Simulation summary

Q: What does PBEsol give for NbW4Mo [C2/m] (+3% uniaxial strain along [010]) (remark: without LO-TO splitting)?
A: The top optical phonon is 270 cm⁻¹.